First-principles data

CHGNet 0.3.0 (machine-learned potential) gives NaTl2CrCl6 (space group P-3m1) a volume of 31.2 Å³/atom. r²SCAN gives Mg4IrGe (space group C2/c) a reflectance (450 nm) of 51 %, a reflectance (550 nm) of 56 %, a reflectance (633 nm) of 55 % and a reflectance (650 nm) of 55 %. HSE predicts that substitutional Mg on the Cu site (MgCu) in Cu2BeSiS4 (space group I-42m) has a transition level above valence band (+1/-1) of 2.19 eV and a transition level below conduction band (+1/-1) of 0.52 eV. r2SCAN+rVV10 with HSE06 band edges predicts that Pca21 ZrO2(110) on Pm-3m LaAlO3(110) has a valence offset (film less substrate) of -0.30 eV and a conduction offset (film less substrate) of 0.33 eV. r²SCAN predicts that Fe4Co3 (space group R-3m) has a states at the Fermi level per eV per atom of its element (Fe 3d) of 0.34 and a states at the Fermi level per eV per atom of its element (Co 3d) of 0.43. r²SCAN predicts that V3Sn (space group Pm-3n) has a log moment slope with log volume of 2.36 and a hydrostatic bulk modulus of 117 GPa. r²SCAN predicts that Ca3RhPd2 (space group Cmmm) has an interband ε2 (0.5 eV) of 88, an interband ε2 (0.75 eV) of 43, an interband ε2 (1 eV) of 38, an interband ε2 (1.25 eV) of 24, an interband ε2 (1.5 eV) of 15 and an interband ε2 (2 eV) of 9.3. r2SCAN shifted to the HSE06 gap gives Rb2CuAgH4 (space group Fddd) a refractive index at long wavelengths of 1.95, an electronic permittivity of 3.80, a refractive index at 589 nm of 2.08, a birefringence at long wavelengths of 0.289, a birefringence at 589 nm of 0.435 and an onset of direct absorption at 1 per μm of 2.71 eV.